DFT (PBEsol) run on C3Ga2Ta5 (space group #166) finished: unit-cell volume (hexagonal axes, Z = 3) = 400.5 Å³, volume per atom = 13.35 Å³
MACE-MPA-0 (machine-learned potential) run on B-tantala finished: unit-cell volume (28 atoms) = 346.3 Å³
DFT (r2SCAN) run on CrB-type VB (space group Cmcm) finished: unit cell volume = 71.76 Å³, number of atoms in the cell = 8
DFT (r2SCAN) run on AsCdP3Si2Zn (space group #1) finished: volume of the conventional unit cell (8 atoms) = 165.5 Å³
DFT (r2SCAN) run on SrPd4Ga8 (space group I4/mmm) finished: volume of the conventional unit cell = 434.5 Å³, number of atoms in the cell = 26
HISS run on CoRuTaZn (space group #216) finished: volume of the conventional unit cell = 214.2 Å³, number of atoms in the cell = 16, volume per atom = 13.39 Å³
DFT (r2SCAN) run on Cu3Ga5La2 (space group #99) finished: unit cell volume (Z = 1) = 187.1 Å³, volume per atom = 18.71 Å³
DFT (r2SCAN) run on Co2MnNNi (space group #123) finished: volume of the unit cell = 53.05 Å³, number of formula units Z = 1, volume per atom = 10.61 Å³